{"compound": "hexagonal intermetallic Ni₃Cu", "space_group": "#194", "method": "r²SCAN", "net spin moment [Bohr magnetons per atom]": 0.4}
{"compound": "hexagonal BaAl₂O₄", "space_group": "#173", "method": "r²SCANh", "net spin moment [Bohr magnetons per atom]": 0.0}